- Ge2NbSb2Zr [P4mm, tetragonal]: DFT-LDA calculated band gap 0.00 eV
- Ag3Mg2O6Sb [P3112, trigonal]: r²SCAN mean electron effective mass 0.45 m_e
- AlLiNi3O5 [C2/m, monoclinic]: r2SCAN+U largest atomic moment 1.68 μB, magnetisation 0.00 T, lead of parallel spins over the best other order -65 meV per magnetic atom
- CuLaSi [Immm, orthorhombic]: r²SCAN mean Bader charge (La) 1.52 e, mean Bader charge (Cu) -0.60 e, mean Bader charge (Si) -0.93 e